First-principles data

DFT-r2SCAN gives Y2Ni4CuAs3 (P-4m2) a G of 49.5 GPa, a tensile modulus of 133 GPa, a negative ratio of transverse to axial strain of 0.34, a theoretical density of 7.58 g/cm³, a bulk modulus (K) of 140 GPa and a universal anisotropy of 0.52.